According to HISS, HgBe$_{3}$S$_{2}$Se$_{2}$ in Pmm2 has a calculated VBM–CBM gap of 2.76 eV.